Simulation summary

CuIn$_{3}$P$_{2}$Se$_{2}$ in P$\bar{4}$m2 by r2SCAN+rVV10 -> volume of the conventional unit cell 198.8 Å³, number of atoms in the cell 8, volume per atom 24.85 Å³
V$_{14}$PdIr in Pm$\bar{3}$m by r2SCAN meta-GGA -> volume of the conventional unit cell (16 atoms) 212.6 Å³, volume per atom 13.29 Å³